formula, symmetry, lab value, functional, remark, result
Cu5ScO4, Pc, -, r2SCAN, -, density 6.19 g/cm³; energy above competing phases 58 meV/atom; cohesive energy 4.78 eV/atom; states at Fermi level 0.12 per eV per atom
amorphous Ge23Ga17Se60, -, -, r2SCAN+rVV10, a learned potential made the glass, density 4.61 g/cm³
amorphous Al57Si37Zr6 oxide, -, -, r2SCAN+rVV10, a learned potential made the glass, density 2.973 g/cm³; Young's modulus 113.189 GPa; mean coordination of the cations 4.415; mean bond length 1.772 Å; formation energy -3.117 eV/atom
tetragonal LuTaO4, I-4m2, LuTaO4 (phase not stated): density 9.75 g/cm³, HSE06, -, density 8.148 g/cm³; mean distance to the nearest neighbour 2.003 Å; lattice constant a 3.965 Å; lattice constant c 10.89 Å; mean distance from the Lu site to its 6 nearest neighbours 2.223 Å
orthorhombic ordered ScSe0.25S0.75, Cmmm, -, r2SCAN, -, density 4.01 g/cm³; energy above competing phases 32 meV/atom; cohesive energy 5.48 eV/atom; states at Fermi level 0.46 per eV per atom
NiCoSe4, Pca21, -, r2SCAN, -, density 6.81 g/cm³; energy above competing phases 14 meV/atom; cohesive energy 3.57 eV/atom; states at Fermi level 0.21 per eV per atom
triclinic Rb4H4Te2O10·10H2O, P-1, -, r2SCAN+rVV10, -, density 3.04 g/cm³; energy above competing phases -15 meV/atom; cohesive energy 3.67 eV/atom
CsW3Te3, P63/m, -, r2SCAN+rVV10, -, density 8.63 g/cm³; energy above competing phases -17 meV/atom; cohesive energy 5.19 eV/atom
HgCdTe2, Pbam, -, r2SCAN, -, density 6.72 g/cm³; energy above competing phases 23 meV/atom; cohesive energy 1.88 eV/atom
triclinic PtTeSeS3, P-1, -, r2SCAN+rVV10, -, density 6.099 g/cm³; mean distance to the nearest neighbour 2.471 Å; lattice constant a 6.139 Å; lattice constant b 7.370 Å; lattice constant c 7.376 Å; mean distance from Se to its 3 nearest neighbours 2.621 Å
monoclinic GaAlIn2As4, P2/m, -, r2SCAN, -, density 6.106 g/cm³; mean distance to the nearest neighbour 2.660 Å; lattice constant a 6.600 Å; lattice constant b 3.814 Å; lattice constant c 6.777 Å; β of the conventional cell 93.55 °
orthorhombic NdAsSe, Pnma, -, r2SCAN+rVV10, -, density 6.84 g/cm³; energy above competing phases -85 meV/atom; states at Fermi level 0.00 per eV per atom
monoclinic SrNi2C2, Pm, -, r2SCAN, -, density 4.88 g/cm³; energy above competing phases 138 meV/atom; cohesive energy 5.28 eV/atom; states at Fermi level 0.24 per eV per atom
tetragonal Ti2NbBi, P4/mmm, -, r2SCAN, -, density 8.72 g/cm³; energy above competing phases 19 meV/atom; cohesive energy 4.69 eV/atom; states at Fermi level 0.74 per eV per atom
monoclinic La2RhCu, P21/m, -, r2SCAN, -, density 7.57 g/cm³; energy above competing phases 16 meV/atom; cohesive energy 4.79 eV/atom; states at Fermi level 0.74 per eV per atom
TiO2-Bi2O3-Nb2O5 glass (molar ratio 59.2:23.2:17.6), -, -, r2SCAN+rVV10, a learned potential made the glass, density 5.97 g/cm³